Simulation summary

With r2SCAN with HSE06's shift, we obtain for Hf-Y-Al-O glass (cation ratio Hf:Y:Al = 76:16:8) (remark: a learned potential made the glass) a computed Tauc-plot optical bandgap of 5.593 eV and an index of refraction (n) for 633 nm light of 2.049. With r²SCAN, we obtain for Y2PdZn5 (space group Cmcm) an ε2^inter(3 eV) of 7.1 and an ε2^inter(5 eV) of 7.0.